Compound, Symmetry, Theory, Result
cubic ceria, -, CHGNet 0.3.0+D3(BJ) (machine-learned potential), volume of the conventional unit cell (12 atoms) 160.6 Å³
Ag2Ir2Ca3SrN2, "Fmmm, orthorhombic", DFT-PBEsol, volume of the unit cell 778.6 Å³; number of formula units Z 4; volume per atom 19.47 Å³
CdHg4S5, "I-4m2, tetragonal", r2SCAN+rVV10, unit cell volume 509.8 Å³; number of formula units Z 2; volume per atom 25.49 Å³
ordered AlSb0.75As0.25, "P-43m, cubic", MACE-MPA-0 (machine-learned potential), unit cell volume (8 atoms) 224.8 Å³; volume per atom 28.11 Å³
ScBiFe2O6, R3, PET-OMat-S (machine-learned potential), unit cell volume (hexagonal axes) 363.0 Å³; number of atoms in the cell 30
Hg4MgSe2Te3, "R3m, rhombohedral", OFR2, unit cell volume (hexagonal axes) 961.9 Å³; number of formula units Z 3; volume per atom 32.06 Å³
LaAsTe, "Pnma, orthorhombic", PET-MAD-S 1.6 (machine-learned potential), unit cell volume 354.2 Å³; number of atoms in the cell 12
PtZrS4, "P2/m, monoclinic", r2SCAN+D3(BJ), volume of the conventional unit cell 123.8 Å³; number of formula units Z 1
2H-CuYO2, -, MACE-MPA-0 (machine-learned potential), conventional cell volume (Z = 2) 127.0 Å³
PbCd3K2, "P63/mmc, hexagonal", DFT-PBE, unit cell volume (12 atoms) 383.0 Å³
Al4ScCON3, "R3m, rhombohedral", DFT-r2SCAN, cell volume (hexagonal axes) 328.5 Å³; number of atoms in the cell 30
C2Cl4N3Bi, "Cmcm, orthorhombic", rVV10, volume of the unit cell (40 atoms) 818.3 Å³; volume per atom 20.46 Å³
K2SrWO5, Imm2, DFT-PBEsol, volume of the unit cell (Z = 2) 306.0 Å³; volume per atom 17.00 Å³
aluminum metaphosphate (AlP3O9), "Cc, monoclinic", r2SCAN+rVV10, volume of the conventional unit cell 595.9 Å³; number of atoms in the cell 52
ordered Si0.5Ge0.5O2, "I-4, tetragonal", SCAN+rVV10, cell volume V 177.7 Å³; number of atoms in the cell 12
Cs4ICl3, "Im-3m, cubic", DFT-PBEsol, conventional cell volume 596.2 Å³; number of formula units Z 2